Q: What does r²SCAN give for Ca2Pd4ZnSb3 [P-4m2, #115]?
A: The energy above hull (E_hull) is 50 meV/atom, the crystal binding energy relative to isolated atoms is 3.73 eV/atom, the N(E_F) is 0.41 per eV per atom, the band value of the electronic specific heat coefficient is 9.6 mJ/(mol K²), the crystallographic density D_x is 7.26 g/cm³ and the spin-orbit-corrected formation energy per atom is -0.758 eV/atom.

Task: estimate the r2SCAN+rVV10 result for Na2U3Po6 [C2/m].
Answer: energy above hull (E_hull) 23 meV/atom, crystal binding energy relative to isolated atoms 3.99 eV/atom, N(E_F) 0.48 per eV per atom, band value of the electronic specific heat coefficient 12.4 mJ/(mol K²), crystallographic density D_x 8.29 g/cm³ and spin-orbit-corrected formation energy per atom -0.707 eV/atom

Q: What does PBEsol+DMFT give for pyrite-type palladium diselenide (PdSe2) (+0.75% biaxial strain parallel to (001))?
A: The Sommerfeld coefficient γ is 4.911 mJ/(mol K²).

Q: What does r²SCAN give for Hf4Mn3Ru [P4/mmm, #123]?
A: The energy above hull (E_hull) is 101 meV/atom, the crystal binding energy relative to isolated atoms is 5.40 eV/atom, the N(E_F) is 0.61 per eV per atom, the band value of the electronic specific heat coefficient is 11.44 mJ/(mol K²), the crystallographic density D_x is 12.37 g/cm³ and the spin-orbit-corrected formation energy per atom is -0.235 eV/atom.